Simulation summary

r²SCAN+rVV10 gives Cu3Sn(100) (Pmmn) grown on AlSb(110) (F-43m) a minimum atom–atom distance between film and substrate of 2.45 Å and an interfacial dipole of 0.32 eV. r²SCAN+rVV10 predicts that Co(111) (Fm-3m) grown on K2UO4(001) (I4/mmm) has a minimum atom–atom distance between film and substrate of 2.03 Å and an interfacial dipole of 2.69 eV. r²SCAN+rVV10 predicts that RuO2(100) (P42/mnm) grown on InAs(110) (F-43m) has a minimum atom–atom distance between film and substrate of 1.84 Å and an interfacial dipole of 1.54 eV. r²SCAN+rVV10 predicts that Sr(0001) (P63/mmc) grown on MgO(100) (Fm-3m) has a minimum atom–atom distance between film and substrate of 3.06 Å. r²SCAN+rVV10 predicts that PtGe2(010) (Pnnm) grown on Ba3P4(010) (Fdd2) has a minimum atom–atom distance between film and substrate of 2.32 Å and an interfacial dipole of 1.92 eV. r²SCAN+rVV10 predicts that P-3m1 Sc2C(01-11) on P42/mnm SnO2(100) has a minimum atom–atom distance between film and substrate of 1.94 Å and an interfacial dipole of -2.53 eV. r²SCAN+rVV10 predicts that Ba3SnO(100) (Pm-3m) grown on Sb2Se3(100) (Pnma) has a minimum atom–atom distance between film and substrate of 3.12 Å and an interfacial dipole of -1.57 eV. r²SCAN+rVV10 predicts that Ti3Al(20-21) (P63/mmc) grown on Ca3V2O8(11-2) (C2/m) has a minimum atom–atom distance between film and substrate of 1.94 Å and an interfacial dipole of 0.91 eV. r²SCAN+rVV10 gives Ir2P(100) (Fm-3m) grown on Si(100) (Fd-3m) a minimum atom–atom distance between film and substrate of 2.33 Å and an interfacial dipole of 0.244 eV. r²SCAN+rVV10 gives Hf5Si3(0001) (P63/mcm) grown on Ge(111) (Fd-3m) a minimum atom–atom distance between film and substrate of 2.57 Å and an interfacial dipole of -1.38 eV. r²SCAN+rVV10 gives Nb6C5(021) (C2/m) grown on MgF2(101) (P42/mnm) a minimum atom–atom distance between film and substrate of 2.12 Å and an interfacial dipole of 0.166 eV. r²SCAN+rVV10 predicts that Mo5Ge3(101) (I4/mcm) grown on InF3(01-12) (R-3c) has a minimum atom–atom distance between film and substrate of 2.06 Å and an interfacial dipole of -1.66 eV. r²SCAN+rVV10 predicts that P63/mmc Mg(0001) on C2/m In2Si2O7(110) has a minimum atom–atom distance between film and substrate of 1.99 Å and an interfacial dipole of -0.358 eV. r²SCAN+rVV10 gives Fm-3m ZrB12(110) on P6222 CrSi2(10-10) a minimum atom–atom distance between film and substrate of 1.98 Å. r²SCAN+rVV10 gives MgAl2O4(100) (Fd-3m) grown on Ga2AsP(001) (P-4m2) [zincblende (100)], coincidence cell 4 a minimum atom–atom distance between film and substrate of 1.90 Å. r²SCAN+rVV10 predicts that NbP(001) (I41md) grown on Ag2GeO3(001) (P212121) has a minimum atom–atom distance between film and substrate of 2.12 Å and an interfacial dipole of -1.34 eV. r²SCAN+rVV10 gives P6/mmm CoSn(10-10) on P63/mmc AgAlO2(11-20) a minimum atom–atom distance between film and substrate of 1.96 Å and an interfacial dipole of 0.52 eV. r²SCAN+rVV10 predicts that NbAs(001) (I41md) grown on ZnS(100) (F-43m) has a minimum atom–atom distance between film and substrate of 2.34 Å and an interfacial dipole of -2.38 eV. r²SCAN+rVV10 gives P63/mmc Mg(0001) on Pm-3m BaZrO3(100) a minimum atom–atom distance between film and substrate of 2.14 Å and an interfacial dipole of 1.75 eV. r²SCAN+rVV10 gives PdCu3(110) (Pm-3m) grown on SrIn2P2(0001) (P63/mmc) a minimum atom–atom distance between film and substrate of 2.58 Å and an interfacial dipole of 0.0285 eV. r²SCAN+rVV10 gives PtSi(011) (Pnma) grown on BaWO4(101) (I41/a) a minimum atom–atom distance between film and substrate of 1.74 Å and an interfacial dipole of 3.45 eV. r²SCAN+rVV10 predicts that ScRh3(100) (Pm-3m) grown on MgO(100) (Fm-3m) has a minimum atom–atom distance between film and substrate of 2.32 Å and an interfacial dipole of 1.82 eV. r²SCAN+rVV10 predicts that LaSb(100) (Fm-3m) grown on MgWO4(11-1) (P2/c) has a minimum atom–atom distance between film and substrate of 2.31 Å and an interfacial dipole of -0.46 eV. r²SCAN+rVV10 predicts that Fm-3m TiN(100) on Fm-3m NaH(100) has a minimum atom–atom distance between film and substrate of 2.14 Å and an interfacial dipole of 1.48 eV.